ZrNbB4 (Pmma, no. 51), 2/2 superlattice by PET-OMat-S (machine-learned potential) => bulk modulus B 246 GPa
(BF3)(PF3) (P213), (111) surface by r2SCAN+rVV10 => γ_surf 0.02 J/m^2
La2Ni4Zn5 (Fmmm, no. 69) by r2SCAN => bulk modulus B 98 GPa
MgCd3SeTe3 (Pm, no. 6) by PBEsol (remark: doubtful) => ε(0) 11.0
Al3GaC2O2 (Fmm2, no. 42) by SevenNet-l3i5 (machine-learned potential) => ΔE_f -1.13 eV per atom
TlH3Cl6 (R3m) by r2SCAN+rVV10 => energy above the convex hull 81 meV per atom, E_coh 2.40 eV per atom, D_calc 2.67 g/cm^3, E_form (SOC) -0.665 eV per atom
Mg2Sc6O (Fm-3m), -2.4% biaxial strain in the (001) plane by HSE06 => calculated band gap 0.00 eV
C11H10BF2IN2 (P-1) by r2SCAN + SOC => VB spin splitting 0.00 meV, k-linear spin-splitting coefficient of the valence band 0.00 eV Å, conduction-band spin splitting 0.00 meV, conduction-band spin-splitting coefficient α 0.00 eV Å
CdSnN2 (R-3m, no. 166) by r2SCAN+SOC => cell volume per atom 12.7 A^3/atom
V2Mn3Al (Cmmm), +0.8% uniaxial strain along [100] by r2SCAN (remark: doubtful) => lowest optical phonon frequency at Γ (imaginary shown as negative) 127.1 cm-1
PdPt3 (Cmmm, no. 65) by r2SCAN => imaginary part of the dielectric constant due to interband transitions at 3 eV 11, imaginary part of the dielectric constant due to interband transitions at 5 eV 4.3
KBiSSe (Cm) by PBEsol => cell volume per atom 28.1 A^3/atom